crystal & symmetry & case & functional & remark & result \\
\hline
Al$_{2}$(CN$_{2}$)$_{3}$ & R-3c & Al$_{\mathrm{N}}$ defect & r2SCAN with HSE06 band edges & further charges may be stable & E$_{ZPL}$ (hole capture, initial charge +3) 2.14 eV; relaxation energy for hole capture in charge state +3 1.00 eV; avg. phonon energy (h⁺ capture at q = +3) 109 meV; lower-bound estimate of the Huang–Rhys parameter S for hole trapping in charge state +3 9.2; classical barrier for nonradiative hole capture in charge state +3 0.32 eV; peak emission energy E$_{em}$ for hole capture at charge +3 (if radiative) 1.14 eV \\
ScInS$_{2}$ & P6$_{3}$/mmc & - & MACE-MPA-0 (machine-learned potential) & - & lowest zone-center optical phonon frequency (negative if imaginary) 33.38 1/cm \\
Ti$_{4}$RhPd & P4/mmm & - & AM05 & - & volume per atom 15.2 A^3/atom \\
EuCdGeSe4 & Ama2 & - & vdW-DF-cx & - & heat of formation -0.87 eV per atom \\
P4mm BaTiO3(100) on I41/amd Mg2NF(001) & - & - & r2SCAN+rVV10 with HSE06 band edges & - & valence-band edge of BaTiO$_{3}$ above that of Mg$_{2}$NF -0.684 eV; conduction-band edge of BaTiO$_{3}$ above that of Mg$_{2}$NF -1.07 eV \\
NiPd$_{3}$O$_{6}$ & Cmmm & - & r2SCAN+U & - & elastic modulus c$_{11}$ 339 GPa; elastic modulus c$_{12}$ 146 GPa; elastic modulus c$_{13}$ 119 GPa; elastic modulus c$_{22}$ 360 GPa; elastic modulus c$_{23}$ 146 GPa; elastic modulus c$_{33}$ 319 GPa \\
CeY$_{3}$Rh$_{4}$P$_{4}$ & C2 & +2% biaxial strain in the (001) plane, other dimensions held & r²SCAN & - & mean distance to the closest neighbouring atom 2.580 angstrom; min. Rh–1NN distance 2.348 angstrom; longest center-to-vertex distance in the Rh coordination polyhedron 2.398 angstrom \\
La2Ni3Sn & P-6m2 & - & GGA-PBEsol & - & ρλ perpendicular to the c-axis 14.61 10⁻¹⁶ Ω m²; ρ$_{0λ}$ along c 28.91 10⁻¹⁶ Ω m²; Poisson's ratio (Voigt–Reuss–Hill average) 0.409; aggregate compressional wave velocity V$_{P}$ 3.788 km/s; polycrystalline transverse sound velocity 1.486 km/s; Debye characteristic temperature from elastic data 181.9 K \\
La$_{2}$Ag$_{3}$Zn$_{4}$Ga & P-4m2 & - & r²SCAN & - & heat of formation -0.31 eV per atom \\
Hf$_{3}$Si$_{3}$N$_{8}$ & C2 & +1% biaxial strain in the (001) plane, other dimensions held & GGA-PBEsol & - & calculated lowest direct band-gap energy E$_{dir}$ 1.825 eV \\
Au$_{2}$SbF$_{8}$ & C2/m & - & r2SCAN+rVV10 & - & perceptual lightness L* 38; CIELAB a* (+ red, − green) 34; b* -26; CIE 1976 a,b chroma 43 \\
Li$_{3}$CeU$_{2}$S$_{6}$ & C2/m & - & r²SCAN & - & DOS at E$_{F}$ with SOC 0.17 per eV per atom \\